First-principles data

Compound; Space group; Functional; Bulk modulus K [GPa]
Pt2TlBi3; P-3m1, no. 164; r2SCAN+rVV10; 54
Cu2Sb2S5; C2/m; r2SCAN+rVV10; 38